Calculated properties

Calculations on SrZn2Ga6 (P4/mmm) with r²SCAN yield an imaginary dielectric function ε_2 (interband only) at 0.5 eV of 120, an imaginary dielectric function ε_2 (interband only) at 0.75 eV of 54, an imaginary dielectric function ε_2 (interband only) at 1 eV of 38, an imaginary dielectric function ε_2 (interband only) at 1.25 eV of 29, an imaginary dielectric function ε_2 (interband only) at 1.5 eV of 23 and an imaginary dielectric function ε_2 (interband only) at 2 eV of 32.

With r²SCAN, we obtain for Fe2 Mn3 (R-3m) an imaginary dielectric function ε_2 (interband only) at 0.5 eV of 78, an imaginary dielectric function ε_2 (interband only) at 0.75 eV of 50, an imaginary dielectric function ε_2 (interband only) at 1 eV of 44, an imaginary dielectric function ε_2 (interband only) at 1.25 eV of 28, an imaginary dielectric function ε_2 (interband only) at 1.5 eV of 25 and an imaginary dielectric function ε_2 (interband only) at 2 eV of 15.

With r²SCAN, we obtain for Au2 In2 La1 (P4/nmm) an imaginary dielectric function ε_2 (interband only) at 3 eV of 12 and an imaginary dielectric function ε_2 (interband only) at 5 eV of 6.5.

With r²SCAN, we obtain for Ga12 Mg1 Zn6 (R-3) an imaginary dielectric function ε_2 (interband only) at 3 eV of 11 and an imaginary dielectric function ε_2 (interband only) at 5 eV of 2.5.

With r²SCAN, we obtain for Bi1 Rh4 Sn3 Sr2 (P-4m2) an imaginary dielectric function ε_2 (interband only) at 3 eV of 7.4 and an imaginary dielectric function ε_2 (interband only) at 5 eV of 7.2.

Calculations on BaMg2In2 (P4/mmm) with r²SCAN yield an imaginary dielectric function ε_2 (interband only) at 0.5 eV of 49, an imaginary dielectric function ε_2 (interband only) at 0.75 eV of 39, an imaginary dielectric function ε_2 (interband only) at 1 eV of 22, an imaginary dielectric function ε_2 (interband only) at 1.25 eV of 24, an imaginary dielectric function ε_2 (interband only) at 1.5 eV of 22 and an imaginary dielectric function ε_2 (interband only) at 2 eV of 12.

Calculations on Ge1 Ru2 V1 (Fm-3m) with r²SCAN yield an imaginary dielectric function ε_2 (interband only) at 3 eV of 37 and an imaginary dielectric function ε_2 (interband only) at 5 eV of 11.

Calculations on B6 Hf2 Mo1 (P6/mmm) with r²SCAN yield an imaginary dielectric function ε_2 (interband only) at 3 eV of 13 and an imaginary dielectric function ε_2 (interband only) at 5 eV of 12.

Calculations on Al2 Co9 Ta1 (P4/mmm) with r²SCAN yield an imaginary dielectric function ε_2 (interband only) at 0.5 eV of 67, an imaginary dielectric function ε_2 (interband only) at 0.75 eV of 38, an imaginary dielectric function ε_2 (interband only) at 1 eV of 27, an imaginary dielectric function ε_2 (interband only) at 1.25 eV of 31, an imaginary dielectric function ε_2 (interband only) at 1.5 eV of 31 and an imaginary dielectric function ε_2 (interband only) at 2 eV of 24.

With r²SCAN, we obtain for Al6 Cu6 Zr1 (Immm) an imaginary dielectric function ε_2 (interband only) at 0.5 eV of 65, an imaginary dielectric function ε_2 (interband only) at 0.75 eV of 40, an imaginary dielectric function ε_2 (interband only) at 1 eV of 28, an imaginary dielectric function ε_2 (interband only) at 1.25 eV of 26, an imaginary dielectric function ε_2 (interband only) at 1.5 eV of 27 and an imaginary dielectric function ε_2 (interband only) at 2 eV of 20.

Calculations on ZrNi9Sn2 (P4/mmm) with r²SCAN yield an imaginary dielectric function ε_2 (interband only) at 3 eV of 14 and an imaginary dielectric function ε_2 (interband only) at 5 eV of 7.5.

Calculations on RhBiSb (P21/c) with r²SCAN yield an imaginary dielectric function ε_2 (interband only) at 3 eV of 27 and an imaginary dielectric function ε_2 (interband only) at 5 eV of 8.1.